When alpha-quartz GeO<sub>2</sub> is calculated with rigid-ion Morse (force field), the cell volume (Z = 3) is 149.6 Å³.
When Fe<sub>6</sub>PtPdIr<sub>2</sub> (No. 99) is calculated with HSE06 hybrid DFT (remark: not the ground state; doubtful: it relaxed to a cell whose proportions differ from the given one's by over 8%), the cell volume (10 atoms) is 136.8 Å³.
When Sc<sub>2</sub>C (No. 164) is calculated with DFT-LDA, the cell volume is 50.97 Å³, the number of atoms in the cell is 3 and the volume per atom is 16.99 Å³.
We ran r2SCAN meta-GGA on Li<sub>5</sub>Si<sub>2</sub>B<sub>12</sub> (No. 2) and found that its cell volume is 393.3 Å³, its number of formula units Z is 2 and its volume per atom is 10.35 Å³.
When HfPtZn (No. 63) is calculated with r2SCAN meta-GGA, the cell volume is 204.4 Å³, the number of formula units Z is 4 and the volume per atom is 17.03 Å³.
We ran r2SCAN meta-GGA on HfZrRe<sub>4</sub> (No. 186) and found that its cell volume is 206.3 Å³ and its number of formula units Z is 2.
When PdNiSi (F-43m) is calculated with DFT (PBE), the cell volume (Z = 4) is 176.0 Å³.
We ran optB86b-vdW on AcInSeS (No. 119) and found that its cell volume is 495.5 Å³ and its number of atoms in the cell is 16.
When MnTiIrO<sub>6</sub> (No. 102) is calculated with r2SCAN+U, the cell volume (18 atoms) is 183.4 Å³.
We ran r2SCAN meta-GGA on Ti<sub>2</sub>WPd (No. 225) and found that its cell volume is 247.7 Å³ and its number of atoms in the cell is 16.
We ran DFT (PBEsol) on AgMnTiS<sub>4</sub> (No. 74) and found that its cell volume (28 atoms) is 511.1 Å³ and its volume per atom is 18.26 Å³.
When K<sub>2</sub>FeGe<sub>3</sub>Se<sub>8</sub> (No. 4) is calculated with r2SCAN meta-GGA, the cell volume (56 atoms) is 1659 Å³.
We ran DFT (PBEsol) on CdMn<sub>2</sub>Rh<sub>3</sub> (No. 123) and found that its cell volume (6 atoms) is 84.95 Å³ and its volume per atom is 14.16 Å³.
When NaHg<sub>4</sub>SbTe<sub>3</sub> (No. 120) is calculated with r2SCAN+rVV10, the cell volume (Z = 4) is 1065 Å³.
We ran r2SCAN meta-GGA on Sr<sub>4</sub>CuAg<sub>3</sub>Zn<sub>2</sub> (No. 8) and found that its cell volume is 533.5 Å³, its number of formula units Z is 2 and its volume per atom is 26.68 Å³.
When NbH (No. 139) is calculated with r2SCAN meta-GGA, the cell volume is 40.25 Å³ and the number of atoms in the cell is 4.